Simulation summary

r²SCAN+U predicts that K2PuSnBr8 in P2/m, monoclinic has a heat of formation of -1.53 eV atom⁻¹.